{"formula": "Ca2SeAt2", "sg": "R-3m", "xc": "r2SCAN+rVV10", "average Bader volume of Ca [Å³]": 14.4, "average Bader volume of Se [Å³]": 40.5, "average Bader volume of At [Å³]": 53.3}